Computed values

At the r2SCAN meta-GGA level, Ir1 Sn2 (110) (space group Fm3̄m, No. 225) (terminated by half a layer of Ir1 Sn2 over Ir1 Sn2) shows a vertical relaxation of surface iridium (negative towards the centre of the slab) of -0.24 Å and a vertical relaxation of surface tin (negative towards the centre of the slab) of -0.12 Å.
According to r2SCAN meta-GGA, La2 Mg1 Se5 Zn1 (010) (space group Cmc2₁, No. 36) (terminated by Se over Mg) has a vertical relaxation of surface selenium (negative towards the centre of the slab) of 0.12 Å.